1. monoclinic Sr-Fe-Rh compound Sr2FeRh2 (C2/c): r²SCAN avg. Bader charge (Sr) 1.25 e, avg. Bader charge (Fe) 0.13 e, avg. Bader charge (Rh) -1.32 e
2. orthorhombic Sr2YCu2AlO7 (Ima2), T = 300 K: r²SCAN grain-interior phonon thermal conductivity parallel to a at 100 nm grain size 1.3 W/m·K, lattice thermal conductivity along the b axis within a single 100 nm grain 2.7 W/m·K, lattice thermal conductivity along the c axis within a single 100 nm grain 3.5 W/m·K